Compound & Symmetry & Method & Result \\
\hline
Cu$_2$GeS$_4$Sr & No. 154 & r2SCAN & S$_{vib}$(50 K) 29.6 J/(mol K); S$_{vib}$(100 K) 89.6 J/(mol K); S$_{vib}$(200 K) 188.0 J/(mol K); S$_{vib}$(298 K) 257.6 J/(mol K); S$_{vib}$(600 K) 390.4 J/(mol K); S$_{vib}$(1000 K) 491.2 J/(mol K) \\
Fe$_2$MgPSi & No. 107 & PBEsol+DMFT & Sommerfeld coefficient γ 14.200 mJ/(mol K²) \\